r²SCAN+rVV10 with HSE06 band edges run on tetragonal TaTe₄(100)/rhombohedral SrCN₂(01-12) interface (remark: this method failed a lab check: a barrier's change between two metals on one substrate) finished: n-type Schottky barrier = 3.37 eV, p-type Schottky barrier = 1.04 eV
r²SCAN with HSE06 band edges run on V3Si on Si(110), with segregated S (remark: this method failed its lab check) finished: n-type Schottky barrier = 0.36 eV, p-type Schottky barrier = 0.76 eV
r²SCAN+rVV10 with HSE06 band edges run on Cmcm TaB(001) on Fm-3m SrTe(100), fit 2 (remark: this method failed a lab check: a barrier's change between two metals on one substrate) finished: n-type Schottky barrier = 0.313 eV, p-type Schottky barrier = 1.88 eV
r²SCAN+rVV10 with HSE06 band edges run on Mg(0001) in contact with fluorite-type CeO₂(111) finished: n-type Schottky barrier = 0.62 eV
r²SCAN+rVV10 with HSE06 band edges run on Pd(111) on Nb2O5(110) (B-type pentoxide structure) finished: n-type Schottky barrier = 1.68 eV
r²SCAN with HSE06 band edges run on 6H-SiC(0001) contacted by MgCu₂ (remark: this method failed its lab check) finished: n-type Schottky barrier = 1.40 eV, p-type Schottky barrier = 1.51 eV
r²SCAN with HSE06 band edges run on Ge(111) contacted by WB₂ (remark: this method failed its lab check) finished: n-type Schottky barrier = 0.65 eV, p-type Schottky barrier = 0.01 eV
r²SCAN+rVV10 with HSE06 band edges run on hexagonal LaGa₂(10-12)/cubic NaBr(100) interface (remark: this method failed a lab check: a barrier's change between two metals on one substrate) finished: n-type Schottky barrier = 0.129 eV, p-type Schottky barrier = 5.21 eV
r²SCAN+rVV10 with HSE06 band edges run on hexagonal Hf(10-11)/tetragonal Cu₂ZnSiTe₄(001) interface, lattice match 2 (remark: this method failed a lab check: a barrier's change between two metals on one substrate) finished: n-type Schottky barrier = 0.777 eV, p-type Schottky barrier = 0.101 eV
r²SCAN with HSE06 band edges run on Cd₂SeTe(001) contacted by Sb (remark: this method failed a lab check: a barrier's change between two contacts on one III–V crystal; this method failed a lab check: a barrier's change between two nitrides or other such compounds on Si or Ge) finished: n-type Schottky barrier = 0.408 eV, p-type Schottky barrier = 0.688 eV
r²SCAN+rVV10 with HSE06 band edges run on α-Pt₂Si(112)/cubic Y₂Ti₂O₇(110) interface (remark: this method failed a lab check: a barrier's change between two metals on one substrate) finished: n-type Schottky barrier = 0.73 eV, p-type Schottky barrier = 3.77 eV
r²SCAN with HSE06 band edges run on V3B2 on 6H-SiC(0001) (remark: this method failed its lab check) finished: n-type Schottky barrier = 0.69 eV, p-type Schottky barrier = 2.22 eV
r²SCAN with HSE06 band edges run on Cu2Sb on Ge(001) (remark: this method failed its lab check) finished: n-type Schottky barrier = 0.56 eV, p-type Schottky barrier = 0.09 eV
r²SCAN with HSE06 band edges run on Cd₂SeTe(001) contacted by Ti₃SiC₂ (remark: this method failed a lab check: a barrier's change between two contacts on one III–V crystal; this method failed a lab check: a barrier's change between two nitrides or other such compounds on Si or Ge) finished: n-type Schottky barrier = -0.32 eV, p-type Schottky barrier = 1.41 eV
r²SCAN+rVV10 with HSE06 band edges run on rock-salt NdTe(100)/rhombohedral MoS₂(0001) interface (remark: this method failed a lab check: a barrier's change between two metals on one substrate; 4f levels left out) finished: n-type Schottky barrier = 0.429 eV, p-type Schottky barrier = 0.982 eV
r²SCAN+rVV10 with HSE06 band edges run on P63/mmc NbSe2(0001) on Pmn21 Ag3AsS4(110) (remark: this method failed a lab check: a barrier's change between two metals on one substrate) finished: n-type Schottky barrier = 1.17 eV, p-type Schottky barrier = 0.422 eV
r²SCAN+rVV10 with HSE06 band edges run on C49 ZrSi₂(010)/rhombohedral KPrO₂(10-14) interface (remark: this method failed a lab check: a barrier's change between two metals on one substrate; 4f levels left out) finished: n-type Schottky barrier = 1.10 eV, p-type Schottky barrier = 3.92 eV
r²SCAN with hybrid band edges run on a-P₀.₉Ta₀.₁O₂.₅ on top of InP (remark: a learned potential made the glass; this method failed its lab check) finished: CBO (P₀.₉Ta₀.₁O₂.₅ relative to InP) = 4.157 eV, VBO (hole barrier) = 2.921 eV
r²SCAN+rVV10 with HSE06 band edges run on 1L MoS₂ in contact with Y(0001) (remark: this method failed a lab check: a barrier's change between two contacts, against spectra) finished: n-type Schottky barrier = 0.536 eV, p-type Schottky barrier = 1.54 eV
r²SCAN with hybrid band edges run on a-La₀.₅Ti₀.₅O₁.₀₇N₀.₄₆ on top of 4H-SiC (remark: a learned potential made the glass; this method failed a lab check: barrier for electrons) finished: CBO (La₀.₅Ti₀.₅O₁.₀₇N₀.₄₆ relative to 4H-SiC) = -0.398 eV
r²SCAN+rVV10 with HSE06 band edges run on hcp Tl(0001)/rhombohedral MoS₂(0001) interface (remark: this method failed a lab check: a barrier's change between two metals on one substrate) finished: n-type Schottky barrier = 0.33 eV, p-type Schottky barrier = 1.08 eV
r²SCAN+rVV10 with HSE06 band edges run on 1L phosphorene in contact with RuO₂(110) (remark: the sheet didn't stay whole; this method failed a lab check: a barrier's change between two contacts, against spectra) finished: n-type Schottky barrier = 0.341 eV, p-type Schottky barrier = 1.176 eV
r²SCAN with HSE06 band edges run on c-BN(001) contacted by TiAl (remark: this method failed its lab check) finished: n-type Schottky barrier = 2.13 eV, p-type Schottky barrier = 3.65 eV
r²SCAN with HSE06 band edges run on AlGaSb₂(001) contacted by Ru₂Si (remark: this method failed a lab check: a barrier's change between two contacts on one III–V crystal; this method failed a lab check: a barrier's change between two nitrides or other such compounds on Si or Ge) finished: n-type Schottky barrier = 0.539 eV, p-type Schottky barrier = 0.309 eV